Calculated properties

According to DFT (r2SCAN), orthorhombic BiGaO₃ (bismuth gallium oxide) in Pmc2₁, #26 has an rms displacement of O along the a axis at 298 K of 0.086 Å, an O rms displacement from equilibrium along b, ⟨u_b²⟩^(1/2), at 298 K of 0.082 Å and an O c-axis RMS displacement at 298 K of 0.084 Å.